With r²SCAN, we obtain for the tantalum ruthenium silicide Ta$_{2}$Ru$_{5}$Si (space group Pbam) a Re ε$_{r}$ at 633 nm wavelength of 15 and an imaginary part of the relative permittivity at 633 nm of 21.
Calculations on intermetallic CaIrCu (space group Imma) with r²SCAN yield a bare Drude plasma energy of 4.18 eV, a lowest principal unscreened plasma frequency of 3.01 eV, a localised surface plasmon Q factor (−ε$_{1}$/ε$_{2}$) for 633 nm light of 0.19, a fraction of incident sunlight absorbed by an opaque specimen of 40 %, a luminous transmittance T$_{lum}$ for a 10 nm thin film of 25 % and a mean ε2 over 800–2500 nm (interband only, no Drude term) of 32.
With r2SCAN+rVV10, we obtain for PbFCl-type LaSF(101) covered by cubic C(100), fit 2 a shortest distance across the interface of 1.77 angstrom.
With r2SCAN+rVV10, we obtain for Sb2OF8 (space group C2/m) a size of the O NMR quadrupolar coupling C$_{Q}$ of 11.1 MHz and a position of the highest-frequency peak in the oxygen NQR spectrum of 3.31 MHz.
With HSE, we obtain for a substitutional lead impurity at the magnesium site (site 1 of 5) in intermetallic Mg$_{15}$Y (space group P-6m2) (1 of 45 replaced) a mean density of states in a window of roughly ±0.4 eV centred on E$_{F}$ of 0.412 states/eV per atom.
Calculations on conduction electrons in Ga$_{2}$SeSi (space group I-42d) with HSE06 + SOC yield a thermopower S with 1e+18 carriers/cm³ at 900 K of -664 μV K⁻¹, a thermopower S with 1e+19 carriers/cm³ at 900 K of -466 μV K⁻¹, a thermopower S with 1e+20 carriers/cm³ at 900 K of -277 μV K⁻¹ and a thermopower S with 1e+21 carriers/cm³ at 900 K of -125 μV K⁻¹.
With r²SCAN, we obtain for intermetallic ScHfCoRu (space group F-43m) a 400–700 nm absorption cross section per volume of a sphere in water in the small-particle limit of 11 μm²/μm³ and a 700–1350 nm absorption cross section per volume of a sphere in water in the small-particle limit of 5.7 μm²/μm³.
Calculations on aluminum thiophosphate (space group P222) with r²SCAN (remark: signs depend on the cell's orientation) yield a second-order NLO tensor element d$_{14}$ of -0.73 pm/V.